Calculations on Li2SrGeS2Se2 in C2 with TM (remark: doubtful: the cell isn't fully relaxed) yield a volume of the unit cell of 352.6 Å³ and a number of atoms in the cell of 16.
With r²SCAN, we obtain for GaCu in C2/m a volume of the unit cell (Z = 10) of 278.0 Å³ and a volume per atom of 13.90 Å³.
Calculations on CoCd4I10 in I-4 with r²SCAN+U yield a volume of the unit cell of 1903 Å³, a number of formula units Z of 2 and a volume per atom of 63.43 Å³.
With PBE, we obtain for Be12Zr in I4/mmm a volume of the unit cell of 234.1 Å³ and a number of atoms in the cell of 26.
With MACE-MPA-0 (machine-learned potential), we obtain for TaNbRu2Co2 in Imm2 a volume of the unit cell of 169.4 Å³ and a number of atoms in the cell of 12.
With MACE-MPA-0 (machine-learned potential), we obtain for NbPbSr2O6 in Fm-3m a volume of the unit cell of 630.7 Å³, a number of formula units Z of 4 and a volume per atom of 15.77 Å³.
Calculations on K2CuCr2O8·2H2O in P-1 with r²SCAN yield a volume of the unit cell of 230.1 Å³ and a number of atoms in the cell of 19.
With r²SCAN, we obtain for orthorhombic SnSrO3 in Pnma a volume of the unit cell of 265.2 Å³ and a number of atoms in the cell of 20.
Calculations on InAlSe2Te in R3m with vdW-DF-C09 yield a volume of the unit cell (hexagonal axes) of 377.6 Å³ and a number of formula units Z of 3.
Calculations on Co6NbGe6 in P6/mmm with PBEsol yield a volume of the unit cell of 162.8 Å³, a number of formula units Z of 1 and a volume per atom of 12.52 Å³.
Calculations on AlSc2B5N8 in Cm with r²SCAN yield a volume of the unit cell of 284.5 Å³ and a number of formula units Z of 2.
Calculations on Mn3Li2F8 in P-1 with r²SCAN+U yield a volume of the unit cell of 151.7 Å³, a number of formula units Z of 1 and a volume per atom of 11.67 Å³.